Calculated properties

* TiMnGe (P-62m): DFT (r2SCAN) magnetic moment per formula unit 2.59 μB
* Mn$_2$NbHf (P4/mmm): rev-vdW-DF2 total spin moment 0.35 μB/formula unit
* CoFe$_3$Y$_2$ (R$\bar{3}$m): DFT (r2SCAN) magnetic moment 6.86 μB per formula unit
* GaMnNO (Pca2$_1$): AK13 (remark: not the ground state) total magnetic moment 5.0 μB per formula unit